DFT results

At the DFT-r2SCAN level, BaBi3Fe3TiO12 [P1] shows a magnetic moment of 0.00 μB/formula unit. According to DFT-PBE, SmLa [Pm-3m] (remark: another spin order may be lower) has a total magnetic moment per formula unit of 6.82 μB. At the DFT-r2SCAN level, Fe4Al3 [I4/mmm] shows a total magnetic moment of 0.00 μB per formula unit. At the DFT-HSE06 level, SrIn2S4 [Fddd] shows a net moment per formula unit of 0.00 μB. According to DFT-r2SCAN, Fe5Ni6Al [Immm] (remark: another spin order may be lower) has a net magnetic moment of 17.18 μB per formula unit. According to DFT-PBEsol, Ta3C [R-3m] has a total magnetic moment of 0.00 μB per formula unit. According to r2SCAN+U, Ca2AgCoF8 [Cmmm] has a net moment of 4.00 μB/formula unit. At the r2SCAN+rVV10 level, Li2(O2)Br2 [C2/m] shows a net magnetic moment of 0.00 μB per formula unit.